Q: What does r2SCAN+rVV10 give for the rubidium thallium chloride RbTlCl₃ (R3̄)?
A: The mean electron mass is 0.58 electron masses.

Q: What does r2SCAN+rVV10 give for C17H20ClN (P21)?
A: The mean electron mass is 4.00 electron masses.

Q: What does HSE06 give for Nb2SbO7F (Cmmm) (+1.5% biaxial strain in the (001) plane)?
A: The mean electron mass is 0.32 electron masses.

Q: What does PBEsol+D3(BJ) give for C₁₂H₈N₂O₄ (P1̄) (at 1 GPa)?
A: The mean electron mass is 0.94 electron masses.